Simulation summary

formula; symmetry; method; result
MgSe; P42/mnm; DFT (r2SCAN); unit cell volume (Z = 4) 218.3 Å³
InGa2P4H3; Cmc21; hybrid DFT (HSE06); unit cell volume (Z = 4) 740.4 Å³
Mg2Al2S2Se3; P-3m1; rVV10; unit cell volume (Z = 1) 203.7 Å³
pyrochlore Lu₂Mn₂O₇; -; PBE+U; "unit cell volume 965.4 Å³; number of atoms in the cell 88; volume per atom 10.97 Å³"
CuAsTe; Pnma; r2SCAN+rVV10; unit cell volume (12 atoms) 291.8 Å³
Zn6MnO8; Fm-3m; DFT-PBEsol; unit cell volume (Z = 4) 608.9 Å³
caesium chloride (CsCl); Pm3̄m; AM05; unit cell volume (2 atoms) 70.35 Å³
KReF₆; Fm3̄m; SevenNet-0 (machine-learned potential); "unit cell volume 753.7 Å³; number of formula units Z 4; volume per atom 23.55 Å³"
Be₃HgTe₄; P4̄3m; SCAN0; unit cell volume (8 atoms) 199.4 Å³
Ti₃NbIr₂; Cmmm; DFT-PBEsol; "unit cell volume 180.4 Å³; number of formula units Z 2; volume per atom 15.03 Å³"
Mg₅ScAl₇Si₅N₁₈; P1; DFT (r2SCAN); unit cell volume (36 atoms) 384.8 Å³
LuFeCrO4; R3m; DFT-PBE; unit cell volume (hexagonal axes, 21 atoms) 257.8 Å³
indium orthoniobate (InNbO₄); Pnc2; DFT (r2SCAN); "unit cell volume (Z = 2) 145.9 Å³; volume per atom 12.16 Å³"
double perovskite La₂NiPtO₆; -; DFT (r2SCAN); "unit cell volume 248.7 Å³; number of atoms in the cell 20"
YAu₃P₂; Ibam; r2SCAN+rVV10; "unit cell volume 533.3 Å³; number of formula units Z 4"
stannite CuZn₂GaS₄; -; r2SCAN+rVV10; unit cell volume (Z = 2) 301.6 Å³